DFT results

Crystal	Space group	Method	Remark	Result
monoclinic Fe$_5$Ge$_2$	#12	DFT-r2SCAN	-	cell volume V (Z = 2) 174.9 Å³; volume per atom 12.49 Å³
tetragonal MgIr$_2$Ga	#123	DFT-r2SCAN	-	volume of the conventional unit cell (4 atoms) 56.20 Å³; volume per atom 14.05 Å³
orthorhombic Fr$_2$CuCrS$_4$	#70	r2SCAN+rVV10	-	unit cell volume (Z = 8) 1866 Å³
tetragonal Bi$_3$Ta$_2$N$_3$O$_4$	#119	DFT-r2SCAN	-	volume of the conventional unit cell 329.9 Å³; number of formula units Z 2
CaMg3Pd2	P6/mmm	DFT-PBEsol	-	cell volume 122.6 Å³; number of atoms in the cell 6; volume per atom 20.44 Å³
cubic La$_2$N$_3$	#220	DFT-r2SCAN	-	cell volume 601.6 Å³; number of formula units Z 8; volume per atom 15.04 Å³
triclinic Ti$_8$SnSi$_{15}$O$_{48}$	#1	r2SCANh	-	unit-cell volume 845.3 Å³; number of formula units Z 1
Pb3Sn2CdTe6	C2/m	DFT-PBEsol	-	volume of the unit cell (24 atoms) 757.0 Å³
Be2Si8C9	P3m1	DFT-r2SCAN	-	volume of the conventional unit cell 188.1 Å³; number of atoms in the cell 19
rhombohedral RhBO$_3$	#167	r2SCAN+rVV10	-	volume of the unit cell (hexagonal axes) 267.9 Å³; number of formula units Z 6; volume per atom 8.930 Å³
cubic CaTi$_2$SnO$_6$	#225	SevenNet-l3i5 (machine-learned potential)	-	cell volume V (40 atoms) 481.0 Å³
cubic NiSbS	#198	PET-OMat-S (machine-learned potential)	-	cell volume 210.3 Å³; number of formula units Z 4
tetragonal LiO$_2$I	#138	SevenNet-l3i5+D3(BJ) (machine-learned potential)	-	cell volume 228.1 Å³; number of atoms in the cell 16
HgTe	F-43m	AM05	-	cell volume V 280.3 Å³; number of formula units Z 4
trigonal Ge$_2$As$_2$Te$_5$	#164	rev-vdW-DF2	-	cell volume V (Z = 1) 248.7 Å³; volume per atom 27.63 Å³
tetragonal Nb$_3$MoV$_8$	#115	DFT-r2SCAN	-	cell volume 178.1 Å³; number of atoms in the cell 12
TlBiTe2	R-3m	r2SCAN+rVV10	-	cell volume V (hexagonal axes, 12 atoms) 416.3 Å³; volume per atom 34.69 Å³
rhombohedral Sr$_{12}$AgPt$_3$	#148	DFT-PBEsol	-	cell volume (hexagonal axes, Z = 3) 2006 Å³
tetragonal SrCu$_2$O$_2$	#141	rVV10	-	unit cell volume 303.2 Å³; number of atoms in the cell 20; volume per atom 15.16 Å³
HgGe2Br4	Cm	r2SCAN+rVV10	-	cell volume V 445.2 Å³; number of atoms in the cell 14; volume per atom 31.80 Å³
hexagonal K$_3$V$_2$Cl$_9$	#194	r2SCAN+U+rVV10	-	unit-cell volume 704.8 Å³; number of atoms in the cell 28
triclinic La$_7$InAl$_7$VO$_{24}$	#1	r2SCANh	-	unit cell volume (Z = 1) 448.0 Å³
rhombohedral Ti$_6$GaN	#148	DFT-PBEsol	-	cell volume V (hexagonal axes) 355.0 Å³; number of atoms in the cell 24
monoclinic MgHgTe$_2$	#12	DFT-r2SCAN	-	cell volume 253.5 Å³; number of formula units Z 2
tetragonal CdZnGeSe$_4$	#82	MACE-MPA-0 (machine-learned potential)	-	volume of the conventional unit cell 375.4 Å³; number of atoms in the cell 14
orthorhombic Au$_6$SnBi	#25	PET-MAD-S 1.6 (machine-learned potential)	doubtful: it relaxed to a cell whose proportions differ from the given one's by over 8%	volume of the unit cell (Z = 1) 165.5 Å³; volume per atom 20.69 Å³
monoclinic Na$_2$CuZnF$_6$	#14	r2SCAN+U	-	conventional cell volume 230.4 Å³; number of formula units Z 2; volume per atom 11.52 Å³
monoclinic Sr$_2$Pt$_2$Al$_3$	#12	MACE-MPA-0 (machine-learned potential)	-	volume of the unit cell 315.2 Å³; number of atoms in the cell 14
hexagonal Cr$_3$N	#182	PET-OMat-S (machine-learned potential)	-	unit cell volume 80.62 Å³; number of formula units Z 2; volume per atom 10.08 Å³
TiMoS	P4/nmm	rev-vdW-DF2	-	unit cell volume 95.04 Å³; number of atoms in the cell 6
In3Ga2As4Sb	Cm	DFT-HSE06	-	unit cell volume 546.9 Å³; number of formula units Z 2
rhombohedral Ni$_2$PtSn$_4$	#166	r2SCAN+rVV10	-	unit cell volume (hexagonal axes, 21 atoms) 396.3 Å³; volume per atom 18.87 Å³